When Na2Ti6O13 [C2/m] is calculated with r2SCAN + SOC, the hole-band spin splitting is 0.00 meV, the valence-band spin-splitting coefficient α is 0.00 eV Å, the conduction-band spin splitting is 0.00 meV and the conduction-band spin-splitting coefficient α is 0.00 eV Å.
We ran r2SCAN + SOC on Cs3Rb3MgCl8 [R-3m] and found that its hole-band spin splitting is 0.00 meV, its valence-band spin-splitting coefficient α is 0.00 eV Å, its conduction-band spin splitting is 0.00 meV and its conduction-band spin-splitting coefficient α is 0.00 eV Å.